triclinic Tl2SiSe3 (P-1)
functional: HSE06
calculated E_g^dir: 2.20 eV

monoclinic Bi3CuS5 (C2/m)
functional: r2SCAN
mean atoms-in-molecules (AIM) basin volume for Bi: 23.2 Å³
mean atoms-in-molecules (AIM) basin volume for Cu: 14.5 Å³
mean atoms-in-molecules (AIM) basin volume for S: 26.8 Å³

tetragonal Rb2PaO4 (I4/mmm)
functional: r2SCAN
intensity reflection coefficient at 450 nm: 13 %
intensity reflection coefficient at 550 nm: 17 %
intensity reflection coefficient at 633 nm: 12 %
intensity reflection coefficient at 650 nm: 12 %

monoclinic FeAlCrO4 (C2/c)
functional: r²SCAN+U
first-neighbor distance r(Al–O): 1.90 Å
first-neighbor distance r(Cr–O): 1.99 Å
first-neighbor distance r(Fe–O): 1.99 Å